At the DFT-r2SCAN level, Ca6In2ON (space group Fm-3m) shows a spin polarization ratio at the Fermi level of 8 %.
According to r2SCAN+rVV10, 4Ha-NbSe2 has a spin polarization ratio at the Fermi level of -45 %.